Computed values

[DFT-r2SCAN] La2BiAlO6 (P4/mmm): cell volume V (10 atoms) = 140.9 Å³
[SevenNet-l3i5 (machine-learned potential)] Y8Pd (P-62m): cell volume V (Z = 1) = 274.1 Å³
[PBE+U] Ba5Nb4MnO15 (R-3m): cell volume V (hexagonal axes) = 1080 Å³, number of formula units Z = 3
[DFT-PBEsol] barium aluminum tantalate (Ba2AlTaO6) (P4/mmm, No. 123): cell volume V (Z = 1) = 127.8 Å³, volume per atom = 12.78 Å³
[r2SCAN+U+rVV10] CsAgFe2I8 (P-3): cell volume V = 466.4 Å³, number of atoms in the cell = 12
[MACE-MPA-0 (machine-learned potential)] MgZnGa4O8 (F-43m): cell volume V = 603.6 Å³, number of atoms in the cell = 56, volume per atom = 10.78 Å³
[PET-OMat-S (machine-learned potential)] A-type yttrium sesquioxide: cell volume V (Z = 1) = 68.74 Å³
[DFT-r2SCAN] Be4NaNbO7 (P6_3mc, No. 186): cell volume V (26 atoms) = 228.8 Å³, volume per atom = 8.800 Å³
[DFT-r2SCAN] Ba3La4O9 (R3, No. 146): cell volume V (hexagonal axes) = 949.9 Å³, number of formula units Z = 3
[DFT-r2SCAN] CuCoSe6 (P-1): cell volume V = 176.6 Å³, number of atoms in the cell = 8
[DFT-r2SCAN] Mo4PdInN2 (P2/m): cell volume V (16 atoms) = 213.6 Å³
[DFT-r2SCAN] CeH6Ru (R-3m, No. 166): cell volume V (hexagonal axes) = 196.1 Å³, number of atoms in the cell = 24
[DFT-r2SCAN] O6ThZr2 (Pmmn, No. 59): cell volume V = 223.9 Å³, number of atoms in the cell = 18
[DFT (LDA)] Be6S5Se (P31m, No. 157): cell volume V (12 atoms) = 185.6 Å³
[DFT-r2SCAN] BaPtY (P4/nmm, No. 129): cell volume V = 188.6 Å³, number of formula units Z = 2, volume per atom = 31.43 Å³
[MACE-MPA-0 (machine-learned potential)] Al5Ni2Ru3 (P2/m, No. 10): cell volume V = 130.4 Å³, number of atoms in the cell = 10, volume per atom = 13.04 Å³